DFT results

2H-tungsten diselenide (P6₃/mmc, hexagonal) | hybrid DFT (HSE06) (remark: the highest polar mode's) | zone-centre transverse optical phonon frequency: 319 1/cm